Computed values

compound & symmetry & system & theory & result & experiment \\
\hline
BaZnAuGa$_2$ & Imm2 & - & HSE06 hybrid DFT & mean density of states in a window of roughly ±0.2 eV centred on E$_F$ 0.387 states/eV per atom & - \\
(0001) La$_5$Sb$_3$Br surface & P6$_3$/mcm & La$_2$Br-terminated, with La$_3$Sb$_3$ beneath & r²SCAN+rVV10 & work function 2.50 eV & - \\
rutile-type zirconium oxide & P4$_2$/mnm & - & r²SCAN+rVV10 & formation energy from the elements -3.73 eV/atom & ZrO2 (phase not stated): formation enthalpy -1100.8 kJ/mol (298 K) \\
Sr$_2$Ca$_4$Bi$_3$F$_2$ & I4/mmm & - & r²SCAN+rVV10 & mean ε2 over 800–2500 nm (interband only, no Drude term) 4.3 & - \\